cubic Pt3Ho in Pm-3m, no. 221 by r2SCAN => unit-cell volume (4 atoms) 67.72 Å³, volume per atom 16.93 Å³
orthorhombic ordered W0.5Mo0.5 in Amm2, no. 38 by r2SCAN+SOC => unit-cell volume (12 atoms) 189.3 Å³, volume per atom 15.78 Å³